{"compound": "Ca2TiO4", "space_group": "Pnma", "system": "interstitial O", "method": "HSE06", "(+/0) defect level above the top of the valence band [eV]": 0.85, "(+/0) defect level below the bottom of the conduction band [eV]": 4.98, "(0/-) defect level above the top of the valence band [eV]": 2.70, "(0/-) defect level below the bottom of the conduction band [eV]": 3.13, "(-/2-) defect level above the top of the valence band [eV]": 3.02, "(-/2-) defect level below the bottom of the conduction band [eV]": 2.81}
{"compound": "MgO", "system": "N_i", "method": "r²SCAN with HSE06 band edges", "(2+/+) defect level above the top of the valence band [eV]": 0.21, "(2+/+) defect level below the bottom of the conduction band [eV]": 6.33, "(+/0) defect level above the top of the valence band [eV]": 2.47, "(+/0) defect level below the bottom of the conduction band [eV]": 4.07, "(0/-) defect level above the top of the valence band [eV]": 3.94, "(0/-) defect level below the bottom of the conduction band [eV]": 2.60}
{"compound": "rutile ZnF2", "space_group": "P42/mnm, tetragonal", "system": "Li_i", "method": "HSE06", "(+/0) defect level above the top of the valence band [eV]": 6.04, "(+/0) defect level below the bottom of the conduction band [eV]": 0.11}
{"compound": "ferroelectric orthorhombic HfO2", "system": "Y_Hf-Ti_Hf", "method": "r²SCAN", "(0/-) defect level above the top of the valence band [eV]": 0.11, "(-/2-) defect level above the top of the valence band [eV]": 3.52, "(2-/3-) defect level above the top of the valence band [eV]": 4.57}